Simulation summary

Within r²SCAN, rhenium (space group Pm-3n) is found to have a unit cell volume (8 atoms) of 119.4 Å³.
Within r²SCAN, Yb4As3 (space group I-43d) is found to have a cell volume V (Z = 4) of 670.6 Å³ and a volume per atom of 23.95 Å³.
the niobium iridium silicide NbIr3Si4 (space group R3) was studied in r²SCAN, where its volume of the unit cell (hexagonal axes) equals 345.6 Å³ and its number of atoms in the cell equals 24.
the vanadium ruthenium nickel silicide VRuNiSi3 (space group R3m) was studied in PET-OMat-S (machine-learned potential), where its cell volume V (hexagonal axes, 18 atoms) equals 259.3 Å³.
Within r²SCAN, TbCuZn intermetallic (space group Imm2) is found to have a cell volume V of 223.2 Å³ and a number of formula units Z of 4.
Ti2W3S4Se6 (space group P3m1) was studied in rVV10, where its volume of the unit cell equals 308.4 Å³ and its number of atoms in the cell equals 15.
Within rVV10, ZrSn2S2Se4 (space group P3m1) is found to have a unit cell volume of 231.1 Å³ and a number of atoms in the cell of 9.
Within r²SCAN, NaAu(SO4)2 (space group P21/c) is found to have a unit cell volume of 328.6 Å³ and a number of atoms in the cell of 24.
Within r²SCAN+D3(BJ)-ATM, In2Si2S5O (space group Cm) is found to have a volume of the conventional unit cell of 403.1 Å³, a number of atoms in the cell of 20 and a volume per atom of 20.16 Å³.
CaAu2In intermetallic (space group P63/mmc) was studied in r²SCAN, where its unit cell volume equals 177.8 Å³ and its number of atoms in the cell equals 8.
Cd2PCl (space group R3m) was studied in PBE+D3(BJ), where its volume of the unit cell (hexagonal axes) equals 334.5 Å³ and its number of atoms in the cell equals 12.
the barium lead antimonide BaPbSb2 (space group P4/mmm) was studied in optB86b-vdW, where its unit cell volume (Z = 1) equals 125.9 Å³.
Sc3Ir4Zn intermetallic (space group Im-3m) was studied in r²SCAN, where its unit-cell volume (16 atoms) equals 251.4 Å³.
InGaSeS (space group P3m1) was studied in PET-OMat-S+D3(BJ) (machine-learned potential), where its unit-cell volume (8 atoms) equals 203.0 Å³.
Within r²SCAN, the yttrium bismuth oxide YBiO4 (space group P2/c) is found to have a unit-cell volume of 158.0 Å³, a number of atoms in the cell of 12 and a volume per atom of 13.17 Å³.
Ca2CdO3 (space group Immm) was studied in r²SCAN, where its cell volume V equals 163.3 Å³ and its number of formula units Z equals 2.